First-principles data

| Formula | Symmetry | Theory | Result |
|---|---|---|---|
| VMoGeSi3 | Amm2 | DFT (PBEsol) | unit cell volume (12 atoms) 160.3 Å³ |
| Zr3N2 | R-3c | r2SCAN meta-GGA | cell volume (hexagonal axes, Z = 6) 433.8 Å³ |
| rhombohedral AgTaCl₆ | No. 148 | DFT (PBEsol) | unit-cell volume (hexagonal axes) 579.4 Å³; number of formula units Z 3 |
| tetragonal Co₂Sc₂O₇ | No. 88 | r²SCAN+U | unit-cell volume (44 atoms) 426.4 Å³ |
| tetragonal GeBiSbSe₄ | No. 119 | DFT (PBEsol) | volume of the unit cell (14 atoms) 364.7 Å³; volume per atom 26.05 Å³ |
| RbLiSc2O4 | P63/mmc | HSE06 hybrid DFT | conventional cell volume 196.8 Å³; number of formula units Z 2; volume per atom 12.30 Å³ |
| cadmium metagermanate ilmenite | - | HSE06 hybrid DFT | volume of the unit cell (hexagonal axes) 341.2 Å³; number of atoms in the cell 30 |
| Ti8Cd | I4/mmm | DFT (PBEsol) | volume of the unit cell 304.9 Å³; number of formula units Z 2 |
| cubic Ba₂YIrO₆ | No. 225 | r2SCAN meta-GGA | volume of the unit cell 583.6 Å³; number of atoms in the cell 40 |
| Tl3OsO5 | Pmma | r2SCAN meta-GGA | volume of the conventional unit cell (Z = 2) 347.8 Å³ |
| hexagonal HfCuSn | No. 187 | r²SCAN+rVV10+SOC | cell volume V (6 atoms) 108.8 Å³ |
| orthorhombic BaSrHfTiO₆ | No. 47 | PET-OMAD-S (machine-learned potential) | unit cell volume 130.9 Å³; number of formula units Z 1 |
| L12 lanthanum tristannide | - | DFT (PBE) | unit cell volume (4 atoms) 111.6 Å³; volume per atom 27.90 Å³ |
| rhombohedral HfZr₃Ir₂Ga₆ | No. 160 | PET-OMat-S (machine-learned potential) | unit cell volume (hexagonal axes, 36 atoms) 613.5 Å³ |
| rhombohedral Hf₃Zr₂N₅ | No. 166 | MACE-MPA-0 (machine-learned potential) | cell volume (hexagonal axes) 356.8 Å³; number of atoms in the cell 30; volume per atom 11.89 Å³ |
| rhombohedral SrTi₄(AsO₄)₆ | No. 148 | r2SCAN meta-GGA | unit cell volume (hexagonal axes) 1477 Å³; number of atoms in the cell 105; volume per atom 14.07 Å³ |
| rhombohedral Pt₅SbTe₄ | No. 160 | r2SCAN meta-GGA | unit-cell volume (hexagonal axes) 698.7 Å³; number of atoms in the cell 30; volume per atom 23.29 Å³ |
| hexagonal ReNiSi | No. 189 | r2SCAN meta-GGA | cell volume V 109.0 Å³; number of atoms in the cell 9 |
| Ag2F5 | C2/m | r2SCAN meta-GGA | volume of the unit cell 453.3 Å³; number of formula units Z 4 |
| tetragonal ZrVCu₂Sn₄ | No. 99 | DFT (PBEsol) | volume of the conventional unit cell (8 atoms) 147.7 Å³ |
| trigonal Hg₂Cd₂S₃Se | No. 156 | PET-OMAD-S (machine-learned potential) | unit cell volume 206.9 Å³; number of atoms in the cell 8 |
| FeIr2Ni | I-4m2 | DFT (PBEsol) | unit cell volume 99.47 Å³; number of atoms in the cell 8; volume per atom 12.43 Å³ |
| rhombohedral diyttrium triselenide | No. 167 | r²SCAN+SOC | conventional cell volume (hexagonal axes, Z = 6) 866.1 Å³ |
| Ir2InSn | P4/mmm | BEEF-vdW | unit cell volume 70.59 Å³; number of formula units Z 1; volume per atom 17.65 Å³ |
| orthorhombic Pb₂SnS₃ | No. 38 | r2SCAN meta-GGA | unit cell volume (24 atoms) 621.3 Å³ |
| monoclinic Ni₇Ag₄ | No. 12 | r2SCAN meta-GGA | unit cell volume (22 atoms) 286.1 Å³; volume per atom 13.01 Å³ |
| triclinic K₂NaH₂IO₆·4H₂O | No. 2 | r2SCAN meta-GGA | unit cell volume (Z = 2) 492.0 Å³ |
| cubic strontium difluoride | - | PBE0 | volume of the conventional unit cell 195.8 Å³; number of atoms in the cell 12 |
| tetragonal LiNi₂AlO₄ | No. 129 | PBE+U | cell volume (Z = 2) 177.9 Å³ |
| orthorhombic BaNi₂Si | No. 59 | r2SCAN meta-GGA | volume of the unit cell (Z = 2) 158.1 Å³ |
| hexagonal Sr₂Zn₂Br | No. 194 | DFT (PBEsol) | volume of the unit cell 282.5 Å³; number of atoms in the cell 10 |
| rhombohedral chromic bromide | - | rev-vdW-DF2 | cell volume (hexagonal axes, 24 atoms) 633.6 Å³; volume per atom 26.40 Å³ |